With r2SCAN, we obtain for Ti2NbB4 (space group Immm) a minimum coincidence cell area A_min on ZnO(0001) for misfit up to 2% of 27 Å² and an epitaxial strain on ZnO(0001) (best simple match) of 1.5 %.